Computed values

r2SCAN gives interstitial He in Ti3Se (Cmcm) a binding energy of one added He atom of -2.96 eV, a volume that one added He atom takes up of 6.4 Å³ and a change of the cell's net moment with one He atom added of 0.00 μB.
r2SCAN predicts that a He interstitial defect in hexagonal Hf5Al3N (P63/mcm) has a binding energy of one added He atom of -2.67 eV, a volume that one added He atom takes up of 4.7 Å³ and a change of the cell's net moment with one He atom added of 0.00 μB.